| Compound | Space group | Method | Remark | Net moment per formula unit [μB] |
|---|---|---|---|---|
| tetragonal barium aluminum germanide BaAl₂Ge | P4mm, #99 | r2SCAN meta-GGA | - | 0.00 |
| cubic iron tungsten fluoride FeWF₆ | Fm-3m, #225 | LDA+U | another spin order may be lower | 2.0 |
| tetragonal YBi₂O₄I | P4/mmm, #123 | r2SCAN+rVV10 | - | 0.00 |
| orthorhombic potassium molybdenum fluoride KMoF₄ | Immm, #71 | DFT (PBE) | - | 1.00 |
| SnOS | Pnma | r2SCAN+rVV10 | - | 0.00 |
| VMo3Ru4 | P-6m2 | r2SCAN meta-GGA | another spin order may be lower | 1.26 |
| rhombohedral Er₂MnAl₃ intermetallic | R-3m, #166 | r2SCAN meta-GGA | 4f moments left out | 3.47 |
| cubic scandium aluminum oxide Sc₃AlO | Pm-3m, #221 | r2SCAN meta-GGA | - | 0.00 |
| cubic CaLaCoGa intermetallic | F-43m, #216 | DFT-LDA | not the ground state | 0.00 |
| FePd | P63/mmc | DFT (PBEsol) | another spin order may be lower | 3.17 |
| Ti4O5 | I4/m | DFT (PBE) | - | 0.00 |
| RbFeCl3 | P63/mmc | DFT-LDA | another spin order may be lower | 4.0 |
| monoclinic Ge₂P₂S₆ | Pc, #7 | r2SCAN+rVV10 | - | 0.00 |
| cubic platinum germanide Pt₇Ge | Fm-3m, #225 | r2SCAN meta-GGA | - | 0.00 |
| hexagonal magnesium manganese selenide MgMn₅Se₆ | P-62m, #189 | v2-sregTM | another spin order may be lower | 24.99 |
| tetragonal AcInTeSe | I-4m2, #119 | rev-vdW-DF2 | - | 0.00 |